Simulation summary

At the r2SCAN+U, by a search for non-collinear orders level, iron(III) fluoride (space group I4₁/amd, no. 141) shows a M_tot (noncollinear) of 0.00 μB per formula unit.